First-principles data

With r²SCAN+rVV10 with HSE06 band edges, we obtain for H_{i} in AgC6F5 in Cmcm, no. 63 (at the defect's most favorable μ limit) a formation energy (E_F = E_g/2) of 1.81 eV.
Calculations on Tb on Sr's site in Sr3ScP3 in P21/c (site 4e at 0.31 0.74 0.79, in the growth that favours it most) with r²SCAN+rVV10 with HSE06 band edges yield a formation energy (E_F = E_g/2) of 0.41 eV.